Sn2SiGeN4 (space group Cm) was studied in r2SCAN+D3(BJ), where its unit cell volume equals 209.3 Å³ and its number of formula units Z equals 2.
Within PET-OMat-S (machine-learned potential), cubic Laves phase Mn2Zr is found to have a unit cell volume of 346.8 Å³ and a number of formula units Z of 8.
Tl2CuAuGe2Te6 (space group C2/c) was studied in r²SCAN, where its unit cell volume (96 atoms) equals 3156 Å³.
Within HSE, Ti3Zn2O8 (space group P1) is found to have a unit cell volume of 593.3 Å³ and a number of formula units Z of 4.